formula; symmetry; method; result
ZrNbNiSi₂; #12; r2SCAN; "stiffness coefficient c44 122 GPa; stiffness coefficient c55 110 GPa; stiffness coefficient c66 121 GPa; stiffness coefficient c15 1.8 GPa; stiffness coefficient c25 0.5 GPa; stiffness coefficient c35 0.8 GPa"
HfZr₅In₂; #55; r2SCAN; "Drude plasma frequency 3.40 eV; Fermi velocity vF (rms) 3.78 ×10⁵ m/s; λ × ρ0 16.5 ×10⁻¹⁶ Ω m²; minimum unscreened plasma frequency 3.36 eV; ωp,max 3.43 eV; resistivity–mean free path product along the best axis 16.2 ×10⁻¹⁶ Ω m²"